With Ziman's formula (on r²SCAN's electron-phonon coupling, with PBEsol's spin-orbit correction), we obtain for TaTc3V4 (Im-3m, No. 229) (spin-orbit: if heavy) a r2SCAN phonon-limited temperature coefficient of resistivity α at room temperature with any correction for spin-orbit coupling of 0.393 % per K.